DFT results

With HSE06, we obtain for RhNiCu2Al4 (Immm) (remark: doubtful: it includes the strain energy of another functional's geometry) a formation energy of -0.6 eV per atom.
Calculations on orthorhombic In₅Ga₃ (Cmmm) with r2SCAN yield a states at the Fermi level per eV per atom of its element (In 5s) of 0.12, a states at the Fermi level per eV per atom of its element (In 5p) of 0.29, a states at the Fermi level per eV per atom of its element (Ga 4s) of 0.11 and a states at the Fermi level per eV per atom of its element (Ga 4p) of 0.27.
Calculations on hexagonal LaNi₆Ge₄ (P-6m2) with r2SCAN yield a plasma frequency of 3.21 eV, a rms Fermi velocity of 3.10 ×10⁵ m/s, a resistivity times mean free path of 16.3 ×10⁻¹⁶ Ω m², a lowest plasma frequency of 2.86 eV, a highest plasma frequency of 3.81 eV and a resistivity times mean free path along best axis of 11.0 ×10⁻¹⁶ Ω m².
Calculations on YRu3P4 (Pc) with r2SCAN+rVV10 yield a magnetic moment of 0.0 μB per atom.
With r2SCAN shifted to the HSE06 gap, we obtain for orthorhombic LiTlPdO₄ (Imma) a refractive index at long wavelengths of 2.34, an electronic permittivity of 5.49, a refractive index at 589 nm of 2.49, a birefringence at long wavelengths of 0.148, a birefringence at 589 nm of 0.179 and an onset of direct absorption at 1 per μm of 3.11 eV.
Calculations on a S interstitial in 6H-zinc sulphide (in the growth that favours it most) with r2SCAN with HSE06 band edges yield a formation energy with Fermi level in mid gap of 2.21 eV.
Calculations on cubic Sc₂RuIr (Fm-3m) with PET-OMAD-S (machine-learned potential) yield a longitudinal speed of sound in a polycrystal of 4.993 km/s, a transverse speed of sound in a polycrystal of 2.665 km/s and an elastic Debye temperature of 351.9 K.
Calculations on monoclinic Ta₂Se₃ (P2₁/m) (-3% biaxial strain in the (010) plane) with PET-OMat-S (machine-learned potential) yield a lowest optical phonon at the zone centre (negative if imaginary) of 70.43 cm⁻¹.
Calculations on monoclinic Al₅Ga₃N₄As₄ (Cm) with LDA yield a density of states within about 0.4 eV of the Fermi level of 0.131 states/eV per atom.
With HSE06, we obtain for orthorhombic RbTbCdTe₃ (Cmcm) (remark: 4f levels left out) a computed least direct gap of 2.22 eV.
With r2SCAN+rVV10, we obtain for orthorhombic MgSb (Pbca) a field gradient Vzz (Mg) of 0.74 ×10²¹ V/m², a field gradient's asymmetry (Mg) of 0.28, a quadrupole coupling size (Mg) of 3.57 MHz, a highest NQR line (Mg) of 1.06 MHz, a field gradient Vzz (Sb) of 41.4 ×10²¹ V/m² and a field gradient's asymmetry (Sb) of 0.07.
With r2SCAN + spin-orbit coupling, we obtain for orthorhombic Ca₂FeRhSn₄ (Amm2) a magnetic anisotropy constant of 0.16 MJ/m³, a magnetic anisotropy energy of 0.18 meV per magnetic atom and a spin magnetisation of 0.15 T.
With r2SCAN, we obtain for Ir7Sn4B3 (P63/m) a field gradient Vzz (B) of 0.79 ×10²¹ V/m², a quadrupole coupling size (B) of 0.779 MHz and a highest NQR line (B) of 0.390 MHz.
Calculations on hexagonal MoTe₂(0001) on an orthorhombic PbCl₂(101) substrate with r2SCAN+rVV10 with HSE06 band edges yield a valence offset (film less substrate) of 2.33 eV.
Calculations on WMo2S6 (P3m1) with HSE06 + spin-orbit coupling yield a undoped Seebeck coefficient with scattering by density of states (900 K) of 483 μV/K.
With r2SCAN, we obtain for cubic LaPtCu₄ (F-43m) a formation energy of -0.3 eV per atom.